Ta3Nb2Au (P4/mmm) by r²SCAN → conventional cell volume 107.3 Å³, number of formula units Z 1
Ti2S3Se (P3m1) by DFT-LDA → conventional cell volume 107.7 Å³, number of atoms in the cell 6, volume per atom 17.95 Å³